crystal & symmetry & method & result \\
\hline
chromium(III) phosphide & Pnma & r2SCAN & Cr root mean square displacement (1D RMSD) at 0 K 0.039 Å; P root mean square displacement (1D RMSD) at 0 K 0.045 Å \\
Li2TlVSe4 (lithium thallium vanadium selenide) & I-42m & r2SCAN & r²SCAN energy gap without spin-orbit interaction 0.85 eV \\
RhGa4Al intermetallic & I4/mcm & r2SCAN & λ 0.84; share of the total EPC constant due to the three lowest-frequency phonon branches 20 %; critical temperature for superconductivity 6.2 K; Tc (anisotropic) 6.3 K; McMillan Tc 6.5 K; Tc (Allen-Dynes) 6.8 K \\
Ca2Ir5SnSi2 & P4/mbm & r2SCAN & absorptive part of the interband relative permittivity at 3 eV 10; absorptive part of the interband relative permittivity at 5 eV 8.6 \\